Tl-2201 (Cmce) was studied in r2SCAN+U, where its Cu-projected spin moment magnitude from a calculation with spin-orbit coupling equals 0.56 μB.
KCuPuSeS2 (P21/m) was studied in r2SCAN+rVV10, where its Pu-projected spin moment magnitude from a calculation with spin-orbit coupling equals 4.04 μB and its total spin mag. moment incl. SO coupling equals 3.96 μB per formula unit.
Within r2SCAN+rVV10, NaAg2Np3S8 (R3m) is found to have a Np-projected spin moment magnitude from a calculation with spin-orbit coupling of 2.72 μB.
Li2CeAmMo4O16 (P-4) was studied in r2SCAN+U, where its Ce-projected spin moment magnitude from a calculation with spin-orbit coupling equals 0.89 μB, its Am-projected spin moment magnitude from a calculation with spin-orbit coupling equals 5.33 μB and its total spin mag. moment incl. SO coupling equals 6.83 μB per formula unit.
CsNpVCl6 (P312) was studied in r2SCAN+U, where its Np-projected spin moment magnitude from a calculation with spin-orbit coupling equals 3.58 μB, its V-projected spin moment magnitude from a calculation with spin-orbit coupling equals 2.52 μB and its total spin mag. moment incl. SO coupling equals 6.87 μB per formula unit.
TaCoIrCu (F-43m) was studied in r²SCAN, where its Co-projected spin moment magnitude from a calculation with spin-orbit coupling equals 1.35 μB and its Ir-projected spin moment magnitude from a calculation with spin-orbit coupling equals 0.19 μB.
Sr2CuOsO6 (I4/m) was studied in r2SCAN+U, where its Cu-projected spin moment magnitude from a calculation with spin-orbit coupling equals 0.64 μB, its Os-projected spin moment magnitude from a calculation with spin-orbit coupling equals 0.79 μB and its total spin mag. moment incl. SO coupling equals 0.91 μB per formula unit.
HfTi2Bi (P4/mmm) was studied in r²SCAN, where its Ti-projected spin moment magnitude from a calculation with spin-orbit coupling equals 0.94 μB.
Within r²SCAN, FePd6Au2 (C2/m) is found to have a Fe-projected spin moment magnitude from a calculation with spin-orbit coupling of 3.60 μB, a Pd-projected spin moment magnitude from a calculation with spin-orbit coupling of 0.23 μB and a total spin mag. moment incl. SO coupling of 4.95 μB per formula unit.
Within r²SCAN, Hf2FeRh (P4/mmm) is found to have a Hf-projected spin moment magnitude from a calculation with spin-orbit coupling of 0.19 μB, a Fe-projected spin moment magnitude from a calculation with spin-orbit coupling of 1.55 μB and a total spin mag. moment incl. SO coupling of 0.82 μB per formula unit.
Zn2CrSbO6 (P21/m) was studied in r2SCAN+U, where its Cr-projected spin moment magnitude from a calculation with spin-orbit coupling equals 2.46 μB and its total spin mag. moment incl. SO coupling equals 3.00 μB per formula unit.
EuIr2B2 (Fddd) was studied in r²SCAN, where its Eu-projected spin moment magnitude from a calculation with spin-orbit coupling equals 6.66 μB and its total spin mag. moment incl. SO coupling equals 6.84 μB per formula unit.
Ag3ReBr7 (Cm) was studied in r2SCAN+rVV10, where its Re-projected spin moment magnitude from a calculation with spin-orbit coupling equals 1.77 μB.
CsLiPaTe3 (P21/m) was studied in r2SCAN+rVV10, where its Pa-projected spin moment magnitude from a calculation with spin-orbit coupling equals 0.95 μB.
Hf3MnN (Cmcm) was studied in r²SCAN, where its Mn-projected spin moment magnitude from a calculation with spin-orbit coupling equals 3.45 μB.
Rb2NpPuO6 (Fm-3m) was studied in r²SCAN, where its Np-projected spin moment magnitude from a calculation with spin-orbit coupling equals 1.01 μB and its Pu-projected spin moment magnitude from a calculation with spin-orbit coupling equals 3.31 μB.
In2UCl6 (P21/c) was studied in r2SCAN+U, where its U-projected spin moment magnitude from a calculation with spin-orbit coupling equals 1.78 μB and its total spin mag. moment incl. SO coupling equals 1.90 μB per formula unit.
Within r2SCAN+U, Li2FeSnO4 (C2/c) is found to have a Fe-projected spin moment magnitude from a calculation with spin-orbit coupling of 3.42 μB.
GdHIBr (P63mc) was studied in r2SCAN+rVV10, where its Gd-projected spin moment magnitude from a calculation with spin-orbit coupling equals 6.85 μB.
Within r2SCAN+rVV10, TlAl2Br8 (C2/m) is found to have a Tl-projected spin moment magnitude from a calculation with spin-orbit coupling of 0.18 μB and a total spin mag. moment incl. SO coupling of 0.71 μB per formula unit.
Within r2SCAN+rVV10, Ni2VTe2Se (P21/m) is found to have a V-projected spin moment magnitude from a calculation with spin-orbit coupling of 1.22 μB.
Rb4La3PaTe8 (R-3m) was studied in r2SCAN+rVV10, where its Pa-projected spin moment magnitude from a calculation with spin-orbit coupling equals 1.35 μB.
Within r²SCAN, NaEuPd2Sn4 (Amm2) is found to have a Eu-projected spin moment magnitude from a calculation with spin-orbit coupling of 6.77 μB and a total spin mag. moment incl. SO coupling of 6.94 μB per formula unit.
Li2CaPuS4 (I-4m2) was studied in r²SCAN, where its Pu-projected spin moment magnitude from a calculation with spin-orbit coupling equals 3.81 μB.